Formula & Space group & System & Functional & Result \\
\hline
AlGa3N2P2 & Amm2, orthorhombic & - & hybrid DFT (HSE06) & calculated band gap 0.41 eV \\
Na3In3HfS8 & R-3m & - & r²SCAN shifted to the HSE06 gap & calculated onset above band gap 0.23 eV; onset of direct absorption at 10 per μm 3.22 eV; direct absorption at 589 nm 0.00 per μm; efficiency of an ideal solar cell 0.5 μm thick by direct absorption 9.7 % \\
(11-20)-oriented K6AsBi surface & P-6m2, hexagonal & 5.9 Å film & WC & surface electron affinity 0.82 eV \\
AuNbZr2 & P4/mmm, tetragonal & - & DFT (r2SCAN) & shear modulus 38.0 GPa; Young's modulus 104 GPa; Poisson ratio 0.37; density 9.82 g/cm³; hydrostatic bulk modulus 132 GPa; universal anisotropy index 1.3 \\
Ti9Se2(010) on top of Ba4Sb2O(001) & - & - & r²SCAN+rVV10 & shortest distance across 2.90 Å; interface dipole 1.39 eV \\
RbCsGeCl4 & I4mm, tetragonal & - & r²SCAN+rVV10 & formation energy -1.76 eV/atom \\
NbPd3(001) on top of TiN(100) & - & - & r²SCAN+rVV10 & work of separation 2.43 J/m²; shortest distance across 2.16 Å; contact potential 1.95 eV \\
CrTlBr4 & C2/c, monoclinic & - & r²SCAN+U+rVV10 & Curie temperature 17 K; mean field temperature 52 K; Curie Weiss temperature 52 K; magnon bandwidth 18 meV; spin wave stiffness 13 meV Å²; exchange stiffness 0.09 pJ/m \\
(01-15)-oriented shandite SnInCo3S2 surface & - & half a plane of CoSn termination above S & DFT (r2SCAN) & surface energy 1.05 J/m2 \\
Ca3Ni8Pt & R-3m & - & DFT-PBEsol & volume 14.3 Å³/atom \\
Sm8Si4O14Te5Se & I4_1/amd, tetragonal & - & r²SCANh & formation energy -2.98 eV/atom \\
C10H8FeN4O2 & P-1, triclinic & - & r²SCAN+rVV10 shifted to the HSE06 gap & calculated onset above band gap 0.05 eV; onset of direct absorption at 10 per μm 3.29 eV; direct absorption at 589 nm 0.00 per μm; efficiency of an ideal solar cell 0.5 μm thick by direct absorption 7.9 % \\